First-principles data

Q: What does r2SCAN give for the (110) face of orthorhombic MnFe2 in Cmcm, #63?
A: The surface energy σ is 1.87 J m-2.

Q: What does r2SCAN give for the (001) face of tetragonal Zr3Te in I-4, #82?
A: The surface energy σ is 1.28 J m-2.

Q: What does r2SCAN give for the (001) face of monoclinic Si2O3S2 in C2/c, #15 (remark: may be polar)?
A: The surface energy σ is 0.71 J m-2.

Task: estimate the r2SCAN+rVV10 result for the (0001) face of ikunolite (Bi4S3) in R-3m, #166.
Answer: surface energy σ 0.19 J m-2

Task: estimate the r2SCAN result for the (001) face of orthorhombic MnSnSb2O8 in Cmmm, #65 (a half-occupied layer of MnO2 termination above SbO2).
Answer: surface energy σ 1.64 J m-2

Q: What does r2SCAN give for the (101) surface of BaMg10Ag2 in Fmmm?
A: The surface energy σ is 0.75 J m-2.

Task: estimate the r2SCAN+rVV10 result for the (221) surface of antiperovskite Yb3SnO in Pm-3m.
Answer: surface energy σ 1.40 J m-2

Q: What does LDA give for the (103) face of tetragonal Zr3SiO8 in I-42m, #121?
A: The surface energy σ is 1.72 J m-2.

Q: What does r2SCAN+rVV10 give for the (110) face of monoclinic Bi4O3(BO3)2 in P2_1/c, #14?
A: The surface energy σ is 0.75 J m-2.

Q: What does r2SCAN give for the (103) face of orthorhombic ScGa2 in Imma, #74 (Sc termination above 2 Ga)?
A: The surface energy σ is 1.06 J m-2.

Q: What does PET-MAD-S 1.6 (machine-learned potential) give for the (11-20) face of trigonal SnGe3C2 in P3m1, #156 (3.6 Å film)?
A: The surface energy σ is 0.90 J m-2.

Q: What does r2SCAN+rVV10 give for the (-111) face of triclinic Y6Mg3O2N2Se6F2 in P-1, #2?
A: The surface energy σ is 0.84 J m-2.

Q: What does r2SCAN give for the (101) face of tetragonal ScV2Pd4Sb4 in I-42m, #121?
A: The surface energy σ is 1.06 J m-2.

Task: estimate the r2SCAN result for the (111) face of aluminate sodalite Cd4Al6O12Te (remark: may be polar).
Answer: surface energy σ 1.45 J m-2

Task: estimate the r2SCAN result for the (221) face of monoclinic Zr8C3N2 in C2/m, #12 (Zr8C3N2 termination above Zr8C3N2).
Answer: surface energy σ 1.80 J m-2

Q: What does r2SCAN give for the (001) face of tetragonal Sn3Ge in P-4m2, #115?
A: The surface energy σ is 0.72 J m-2.